Task: estimate the DFT (r2SCAN) result for Cs3LaBr6 (space group P21/c).
Answer: ρ_calc 3.64 g cm⁻³, energy above the convex hull of competing phases 19 meV atom⁻¹ and energy of cohesion 3.56 eV per atom

Q: What does DFT (r2SCAN) give for orthorhombic PtNaAs (space group Pnma)?
A: The ρ_calc is 8.84 g cm⁻³, the energy of cohesion is 3.75 eV per atom and the DOS at the Fermi level is 0.383 per eV per atom.

Task: estimate the r2SCAN+U result for orthorhombic VNa2Br2Cl2 (space group Cmmm).
Answer: ρ_calc 3.05 g cm⁻³ and energy above the convex hull of competing phases 7 meV atom⁻¹

Task: estimate the r2SCAN+rVV10 result for monoclinic HBO2 (space group P21).
Answer: ρ_calc 2.68 g cm⁻³, energy above the convex hull of competing phases 27 meV atom⁻¹ and energy of cohesion 5.59 eV per atom
Experimentally, HBO2 (cubic, P-43n) has a density of 2.487 g/cm³ (single crystal).

Q: What does DFT (PBE) give for trigonal WHf2O7 (space group P-3)?
A: The ρ_calc is 7.13 g cm⁻³, the energy above the convex hull of competing phases is 88 meV atom⁻¹ and the energy of cohesion is 7.17 eV per atom.

Q: What does DFT (r2SCAN) give for orthorhombic NiMgSi (space group Pnma)?
A: The ρ_calc is 4.37 g cm⁻³, the energy above the convex hull of competing phases is -34 meV atom⁻¹, the energy of cohesion is 4.11 eV per atom and the DOS at the Fermi level is 0.36 per eV per atom.

Task: estimate the DFT (r2SCAN) result for BaB4O7 (space group Pmn21).
Answer: ρ_calc 4.56 g cm⁻³, energy above the convex hull of competing phases -13 meV atom⁻¹ and energy of cohesion 6.70 eV per atom
Experimentally, BaB4O7 (monoclinic, P21/c) has a density of 3.57 g/cm³ (single crystal).

Q: What does DFT (PBE) give for hexagonal CdPdLu (space group P-62m)?
A: The ρ_calc is 10.30 g cm⁻³, the energy above the convex hull of competing phases is -3 meV atom⁻¹, the energy of cohesion is 3.53 eV per atom and the DOS at the Fermi level is 0.69 per eV per atom.

Q: What does r2SCAN+rVV10 give for sulvanite Cu3VS4 (space group P-43m)?
A: The ρ_calc is 4.04 g cm⁻³, the energy above the convex hull of competing phases is -98 meV atom⁻¹ and the energy of cohesion is 4.40 eV per atom.
In the lab, it shows a density of 4 g/cm³ (sulvanite, specific gravity).

Task: estimate the r2SCAN+rVV10 result for beta-AgK2F4.
Answer: ρ_calc 3.58 g cm⁻³, energy above the convex hull of competing phases 12 meV atom⁻¹ and energy of cohesion 3.54 eV per atom

Q: What does r2SCAN+rVV10 give for hexagonal Mo3TlTe3 (space group P63/m)?
A: The ρ_calc is 8.04 g cm⁻³, the energy above the convex hull of competing phases is -87 meV atom⁻¹ and the energy of cohesion is 4.32 eV per atom.

Task: estimate the DFT (r2SCAN) result for rhombohedral Pb6PdGdLi (space group R3m).
Answer: ρ_calc 9.62 g cm⁻³, energy above the convex hull of competing phases 166 meV atom⁻¹, energy of cohesion 3.12 eV per atom and DOS at the Fermi level 0.58 per eV per atom